Calculations on Hg4TeSe3 (#121) with r²SCAN+rVV10 yield a unit cell volume of 485.8 Å³ and a number of formula units Z of 2.
Calculations on AlGa2In3N6 (#156) with GFN1-xTB (tight binding) yield a volume of the unit cell of 179.7 Å³ and a number of formula units Z of 1.